DFT results

Compound	Symmetry	Theory	Result
C8H5Br3FNO	P-1	r2SCAN+rVV10	electron effective mass mn* (density of states) 5.4 m0; conduction-band effective DOS at 300 K 3.2e+20 per cm³; energy separation to the next conduction band 0.14 eV; hole eff. mass 7.8 m0; density of states effective mass of holes 6.4 m0; effective valence band density of states (300 K) 4.1e+20 per cm³
orthorhombic Cs2RbUCl6	No. 59	r2SCAN+U	electron effective mass mn* (density of states) 0.37 m0; conduction-band effective DOS at 300 K 5.6e+18 per cm³; energy difference from the first conduction band to the next with the same spin 0.25 eV; separation between the spin-up and spin-down conduction band minima 0.04 eV; density of states effective mass of holes 26 m0; effective valence band density of states (300 K) 3.3e+21 per cm³
tetragonal BiCrTiO6	No. 102	r2SCAN+U	electron effective mass mn* (density of states) 1.4 m0; conduction-band effective DOS at 300 K 4.3e+19 per cm³; energy difference from the first conduction band to the next with the same spin 0.23 eV; hole eff. mass 4.0 m0; density of states effective mass of holes 5.4 m0; effective valence band density of states (300 K) 3.2e+20 per cm³
monoclinic K2MgFeCl6	No. 12	r2SCAN+U	electron effective mass mn* (density of states) 4.8 m0; conduction-band effective DOS at 300 K 2.6e+20 per cm³; energy difference from the first conduction band to the next with the same spin 0.02 eV; hole eff. mass 5.0 m0; density of states effective mass of holes 5.7 m0; effective valence band density of states (300 K) 3.4e+20 per cm³
monoclinic InAlS2	No. 15	r2SCAN+rVV10	electron effective mass mn* (density of states) 0.27 m0; conduction-band effective DOS at 300 K 3.6e+18 per cm³; energy separation to the next conduction band 2.65 eV; hole eff. mass 0.42 m0; density of states effective mass of holes 1.4 m0; effective valence band density of states (300 K) 4.4e+19 per cm³
trigonal TlBiMnF6	No. 163	r2SCAN+U	electron effective mass mn* (density of states) 5.0 m0; conduction-band effective DOS at 300 K 2.8e+20 per cm³; energy difference from the first conduction band to the next with the same spin 0.00 eV; separation between the spin-up and spin-down conduction band minima 0.04 eV; hole eff. mass 5.5 m0; density of states effective mass of holes 4.2 m0
triclinic La2Mo2O9	No. 1	r2SCAN	electron effective mass mn* (density of states) 13 m0; conduction-band effective DOS at 300 K 1.1e+21 per cm³; energy separation to the next conduction band 0.08 eV; hole eff. mass 6.8 m0; density of states effective mass of holes 9.9 m0; effective valence band density of states (300 K) 7.8e+20 per cm³
Cs2SrP2O6	R-3m	r2SCAN	electron effective mass mn* (density of states) 0.57 m0; conduction-band effective DOS at 300 K 1.1e+19 per cm³; energy separation to the next conduction band 0.38 eV; hole eff. mass 1.8 m0; density of states effective mass of holes 1.8 m0; effective valence band density of states (300 K) 6.2e+19 per cm³
CsRb2Mo3F12	R-3m	r2SCAN+U	electron effective mass mn* (density of states) 8.3 m0; conduction-band effective DOS at 300 K 6e+20 per cm³; energy difference from the first conduction band to the next with the same spin 0.00 eV; separation between the spin-up and spin-down conduction band minima 0.28 eV; hole eff. mass 7.6 m0; density of states effective mass of holes 13 m0
monoclinic C7H4N2O2S2	No. 14	r2SCAN+rVV10	electron effective mass mn* (density of states) 8.4 m0; conduction-band effective DOS at 300 K 6.1e+20 per cm³; energy separation to the next conduction band 0.00 eV; hole eff. mass 21 m0; density of states effective mass of holes 14 m0; effective valence band density of states (300 K) 1.4e+21 per cm³
monoclinic SrLu2F8	No. 12	r2SCAN	electron effective mass mn* (density of states) 0.65 m0; conduction-band effective DOS at 300 K 1.3e+19 per cm³; energy separation to the next conduction band 1.06 eV; hole eff. mass 6.7 m0; density of states effective mass of holes 6.7 m0; effective valence band density of states (300 K) 4.3e+20 per cm³
orthorhombic RbCuCl3	No. 60	r2SCAN+rVV10	electron effective mass mn* (density of states) 16 m0; conduction-band effective DOS at 300 K 1.6e+21 per cm³; energy difference from the first conduction band to the next with the same spin 0.00 eV; hole eff. mass 13 m0; density of states effective mass of holes 11 m0; effective valence band density of states (300 K) 8.6e+20 per cm³
BaCa(O2)2	P-1	r2SCAN	electron effective mass mn* (density of states) 0.91 m0; conduction-band effective DOS at 300 K 2.2e+19 per cm³; energy separation to the next conduction band 0.82 eV; hole eff. mass 1.6 m0; density of states effective mass of holes 3.1 m0; effective valence band density of states (300 K) 1.4e+20 per cm³
triclinic Tl2GeS3	No. 2	r2SCAN+rVV10	electron effective mass mn* (density of states) 0.86 m0; conduction-band effective DOS at 300 K 2e+19 per cm³; energy separation to the next conduction band 0.86 eV; hole eff. mass 0.84 m0; density of states effective mass of holes 1.6 m0; effective valence band density of states (300 K) 5e+19 per cm³
rhombohedral Li2SrZnF6	No. 146	r2SCAN	electron effective mass mn* (density of states) 0.61 m0; conduction-band effective DOS at 300 K 1.2e+19 per cm³; energy separation to the next conduction band 3.57 eV; hole eff. mass 22 m0; density of states effective mass of holes 21 m0; effective valence band density of states (300 K) 2.5e+21 per cm³
monoclinic SrBOF3	No. 14	r2SCAN	electron effective mass mn* (density of states) 0.57 m0; conduction-band effective DOS at 300 K 1.1e+19 per cm³; energy separation to the next conduction band 0.61 eV; hole eff. mass 8.9 m0; density of states effective mass of holes 7.7 m0; effective valence band density of states (300 K) 5.4e+20 per cm³
SrGeV2O8	P-3	r2SCAN	electron effective mass mn* (density of states) 5.7 m0; conduction-band effective DOS at 300 K 3.4e+20 per cm³; energy separation to the next conduction band 0.26 eV; hole eff. mass 3.1 m0; density of states effective mass of holes 9.1 m0; effective valence band density of states (300 K) 6.8e+20 per cm³
monoclinic Cs2Hg(CO3)2	No. 12	r2SCAN	electron effective mass mn* (density of states) 1.6 m0; conduction-band effective DOS at 300 K 5e+19 per cm³; energy separation to the next conduction band 2.64 eV; hole eff. mass 1.7 m0; density of states effective mass of holes 6.7 m0; effective valence band density of states (300 K) 4.3e+20 per cm³
tetragonal Sr4Bi2O	No. 107	r2SCAN+rVV10	electron effective mass mn* (density of states) 0.30 m0; conduction-band effective DOS at 300 K 4.2e+18 per cm³; energy separation to the next conduction band 0.27 eV; hole eff. mass 0.39 m0; density of states effective mass of holes 0.84 m0; effective valence band density of states (300 K) 1.9e+19 per cm³
orthorhombic CsKSe	No. 62	r2SCAN+rVV10	electron effective mass mn* (density of states) 0.29 m0; conduction-band effective DOS at 300 K 3.8e+18 per cm³; energy separation to the next conduction band 0.53 eV; hole eff. mass 4.7 m0; density of states effective mass of holes 6.2 m0; effective valence band density of states (300 K) 3.9e+20 per cm³
LaAg2O4	C2/c	r2SCAN	electron effective mass mn* (density of states) 3.8 m0; conduction-band effective DOS at 300 K 1.9e+20 per cm³; energy difference from the first conduction band to the next with the same spin 0.12 eV; hole eff. mass 13 m0; density of states effective mass of holes 14 m0; effective valence band density of states (300 K) 1.4e+21 per cm³
monoclinic RbK2GeSe3	No. 12	r2SCAN+rVV10	electron effective mass mn* (density of states) 1.1 m0; conduction-band effective DOS at 300 K 2.9e+19 per cm³; energy separation to the next conduction band 0.96 eV; hole eff. mass 1.5 m0; density of states effective mass of holes 2.6 m0; effective valence band density of states (300 K) 1.1e+20 per cm³
C7H6FNS	P-1	r2SCAN+rVV10	electron effective mass mn* (density of states) 5.2 m0; conduction-band effective DOS at 300 K 3e+20 per cm³; energy separation to the next conduction band 0.06 eV; hole eff. mass 2.0 m0; density of states effective mass of holes 2.8 m0; effective valence band density of states (300 K) 1.2e+20 per cm³
RbPuSnI6	P312	r2SCAN+rVV10	electron effective mass mn* (density of states) 17 m0; conduction-band effective DOS at 300 K 1.7e+21 per cm³; energy difference from the first conduction band to the next with the same spin 0.00 eV; separation between the spin-up and spin-down conduction band minima 1.69 eV; density of states effective mass of holes 17 m0; effective valence band density of states (300 K) 1.8e+21 per cm³